Simulation summary

B4P2AsSb (P-4m2) / TPSS / computed minimum direct energy gap 0.799 eV
AgGa5S8 (F-43m), using the Sc5AgS8 cell parameters / HSE06 hybrid DFT / computed minimum direct energy gap 0.636 eV
ordered Ga0.375Al0.625N (P1), P1-type order, 58% pairs of dissimilar atoms / PBE0@PBE / computed minimum direct energy gap 5.331 eV